MnYSrSe4 (P21/m, No. 11) by r2SCAN+rVV10 => mean Bader basin volume V_Bader of Sr 19.3 Å³, mean Bader basin volume V_Bader of Y 15.6 Å³, mean Bader basin volume V_Bader of Mn 12.8 Å³, mean Bader basin volume V_Bader of Se 32.0 Å³
Al2Zn3Ca3 (Pnma, No. 62) by r²SCAN => mean Bader basin volume V_Bader of Ca 15.9 Å³, mean Bader basin volume V_Bader of Zn 32.0 Å³, mean Bader basin volume V_Bader of Al 21.3 Å³
Ga5Zn2Ag2 (P-1, No. 2) by r²SCAN => mean Bader basin volume V_Bader of Ag 19.1 Å³, mean Bader basin volume V_Bader of Zn 15.5 Å³, mean Bader basin volume V_Bader of Ga 17.3 Å³
Y2AgZn5 (Cmcm) by r²SCAN => mean Bader basin volume V_Bader of Y 16.7 Å³, mean Bader basin volume V_Bader of Ag 27.7 Å³, mean Bader basin volume V_Bader of Zn 18.1 Å³
Sn2Ru2CeLa (Cm, No. 8) by r²SCAN => mean Bader basin volume V_Bader of La 22.1 Å³, mean Bader basin volume V_Bader of Ce 22.2 Å³, mean Bader basin volume V_Bader of Ru 22.1 Å³, mean Bader basin volume V_Bader of Sn 26.4 Å³
In2CoLa6C (R-3, No. 148) by r²SCAN => mean Bader basin volume V_Bader of La 26.7 Å³, mean Bader basin volume V_Bader of Co 22.5 Å³, mean Bader basin volume V_Bader of In 48.5 Å³, mean Bader basin volume V_Bader of C 17.5 Å³
Zr2Hf3Ge3 (P63/mcm, No. 193) by r²SCAN => mean Bader basin volume V_Bader of Hf 17.8 Å³, mean Bader basin volume V_Bader of Zr 14.8 Å³, mean Bader basin volume V_Bader of Ge 23.8 Å³
Al14GaGe (Amm2, No. 38) by r²SCAN => mean Bader basin volume V_Bader of Ga 19.1 Å³, mean Bader basin volume V_Bader of Al 15.5 Å³, mean Bader basin volume V_Bader of Ge 22.0 Å³
MgCuCaF6 (C2/c, No. 15) by r2SCAN+U => mean Bader basin volume V_Bader of Ca 12.0 Å³, mean Bader basin volume V_Bader of Cu 8.7 Å³, mean Bader basin volume V_Bader of Mg 4.4 Å³, mean Bader basin volume V_Bader of F 14.8 Å³
InAu2RhBa6 (R3, No. 146) by r²SCAN => mean Bader basin volume V_Bader of Ba 38.5 Å³, mean Bader basin volume V_Bader of Rh 43.6 Å³, mean Bader basin volume V_Bader of Au 44.2 Å³, mean Bader basin volume V_Bader of In 57.4 Å³
Zn2PtPd (P4/mmm, No. 123) by r²SCAN => mean Bader basin volume V_Bader of Pd 16.1 Å³, mean Bader basin volume V_Bader of Pt 18.8 Å³, mean Bader basin volume V_Bader of Zn 10.6 Å³
Fe7Ta4Ge6 (Im-3m, No. 229) by r²SCAN => mean Bader basin volume V_Bader of Ta 14.3 Å³, mean Bader basin volume V_Bader of Fe 11.8 Å³, mean Bader basin volume V_Bader of Ge 15.8 Å³